## WSi (No. 198)
TPSS results
unit cell volume: 114.1 Å³
number of atoms in the cell: 8

## W
DFT (PBEsol) results
unit-cell volume (2 atoms): 31.42 Å³
volume per atom: 15.71 Å³

## Mg$_2$CrFeAl$_2$O$_8$ (No. 44)
DFT (PBEsol) results
remark: not the ground state
cell volume V (28 atoms): 276.3 Å³
volume per atom: 9.867 Å³

## Zr3W2Si3 (P63/mcm)
DFT (PBEsol) results
cell volume V: 266.7 Å³
number of atoms in the cell: 16

## HfFePd (No. 190)
DFT (PBE) results
unit cell volume (18 atoms): 297.4 Å³

## TaMoN$_2$ (No. 194)
DFT (r2SCAN) results
unit cell volume: 83.20 Å³
number of atoms in the cell: 8

## HfGeN2 (R3m)
rVV10 results
cell volume V (hexagonal axes, Z = 3): 165.2 Å³

## LiCuF2 (P4/mmm)
DFT (PBEsol) results
remark: doubtful: it relaxed to a cell whose proportions differ from the given one's by over 8%
cell volume (4 atoms): 41.38 Å³

## hexagonal YMnO$_3$ (No. 185)
r2SCAN+U results
cell volume V (Z = 6): 373.5 Å³
volume per atom: 12.45 Å³

## Ta2TiMoSi4 (Pmm2)
r2SCAN+SOC results
volume of the conventional unit cell: 122.2 Å³
number of formula units Z: 1

## Al3Ga2N5 (I-4m2)
optPBE-vdW results
volume of the conventional unit cell: 222.8 Å³
number of formula units Z: 2

## CsTi3Bi4 (R-3m)
r2SCAN+rVV10 results
unit cell volume (hexagonal axes, 48 atoms): 1360 Å³

## GaAl$_3$P$_3$As (No. 160)
DFT-LDA results
cell volume (hexagonal axes, 24 atoms): 495.1 Å³

## Hg$_2$FeWO$_6$ (No. 12)
r2SCAN+U results
volume of the conventional unit cell (Z = 4): 962.4 Å³

## CsKH$_2$I$_4$ (No. 97)
PET-MAD-S 1.6 (machine-learned potential) results
conventional cell volume: 621.8 Å³
number of formula units Z: 2

## HgAlBSnO$_6$ (No. 146)
SCAN+rVV10 results
unit cell volume (hexagonal axes): 349.9 Å³
number of formula units Z: 3

## Eu$_2$CuH$_6$ (No. 164)
DFT (PBEsol) results
unit cell volume (Z = 1): 87.05 Å³

## Sc$_2$GaN$_3$ (No. 36)
DFT (r2SCAN) results
conventional cell volume: 303.6 Å³
number of formula units Z: 4
volume per atom: 12.65 Å³

## SrAl$_2$As$_2$ (No. 166)
r2SCAN+rVV10 results
conventional cell volume (hexagonal axes): 368.4 Å³
number of formula units Z: 3
volume per atom: 24.56 Å³

## PdGeSi (I4mm)
PET-OMat-S (machine-learned potential) results
cell volume: 97.08 Å³
number of formula units Z: 2

## Hf$_2$Ti$_2$In (No. 47)
PET-OMAD-S (machine-learned potential) results
conventional cell volume (10 atoms): 195.3 Å³

## KAl$_2$TaO$_6$ (No. 148)
DFT (PBEsol) results
cell volume V (hexagonal axes, Z = 3): 361.2 Å³

## antifluorite Mg$_2$Pb
DFT (r2SCAN) results
cell volume: 317.7 Å³
number of formula units Z: 4

## Ta$_4$NbSi$_2$B (No. 9)
DFT (PBE) results
unit-cell volume (32 atoms): 483.5 Å³